- Y3InS [Pnma]: r2SCAN+rVV10 nearest-neighbour bond length d(Y–S) 2.67 Å, nearest-neighbour bond length d(Y–In) 3.21 Å
- BaSrHfZrO6 [#4]: DFT (r2SCAN) root mean square displacement (RMSD) of Ba along the crystallographic a axis at 298 K 0.077 Å, root-mean-square displacement of barium atoms along b at 298 K 0.081 Å, 298 K rms displacement ⟨u_c²⟩^(1/2) of barium atoms 0.080 Å, root mean square displacement (RMSD) of Sr along the crystallographic a axis at 298 K 0.090 Å, root-mean-square displacement of strontium atoms along b at 298 K 0.114 Å, 298 K rms displacement ⟨u_c²⟩^(1/2) of strontium atoms 0.097 Å
- Fr2LiEuI6 [#225]: r2SCAN+rVV10 μ_0M_s 0.16 T, spin polarisation P(E_F) 78 %
- LaPd9Cu3 [#12]: DFT (r2SCAN) formation energy -0.32 eV/atom
- MnSnO3 [Pnma]: r2SCAN+U bulk modulus B_0 182 GPa [experiment: bulk modulus 196 GPa (perovskite, high-pressure phase, extrapolated to zero pressure, diamond-anvil powder XRD)]
- Sr2ZnCuO4 [#38]: BLYP (remark: doubtful) formation energy -2.14 eV/atom
- Ho2V2O7 pyrochlore: DFT (r2SCAN) formation energy -3.28 eV/atom
- CdCN2 [#166], neutral vacant cadmium site (Va_Cd), cadmium chemical potential at its upper limit: DFT (r2SCAN) defect formation energy without geometry optimisation 4.63 eV, Δμ_tot 0.0 μB
- SrMgGa4 [#191]: DFT (PBEsol) bulk modulus B_0 47 GPa
- Ta2V3Ga [#166]: DFT (r2SCAN) bulk modulus B_0 197 GPa
- Fd-3m ZnGa2O4(100) grown on Fm-3m LaP(100): r2SCAN+rVV10 shortest interatomic distance across the interface 2.23 Å, interface dipole potential step ΔV 2.24 eV
- Y3Mg3Pd2Au [#189]: DFT (r2SCAN) shear modulus μ 18.2 GPa, Young's modulus (Y) 50.6 GPa, Poisson ratio 0.39, ρ_calc 6.30 g cm⁻³, hydrostatic bulk modulus 76.0 GPa, universal elastic anisotropy index 0.59
- C2/m CuAl(10-1) grown on Fddd TiSi2(010), fit 2: r2SCAN+rVV10 work per unit area to separate the interface into two free surfaces 2.92 J/m^2, shortest interatomic distance across the interface 2.31 Å, work function of CuAl minus that of TiSi2 0.210 eV
- Sn3InO [#221], +1% (001) biaxial strain: DFT (r2SCAN) lowest ω_opt(Γ) (< 0 if imaginary) -221.1 1/cm
- NbCo3NiAg [R3m]: DFT (r2SCAN) near-Fermi-level density of states (DOS, window half-width ≈ 0.2 eV) 0.804 states/eV per atom, spin polarisation of the electronic states near the Fermi level -32.56 %, largest single-site spin moment (m_max) 1.659 μB
- Y2Rh12Si7 [#147]: DFT (r2SCAN) average net Bader charge per Y atom 1.82 e, average net Bader charge per Rh atom -0.76 e, average net Bader charge per Si atom 0.79 e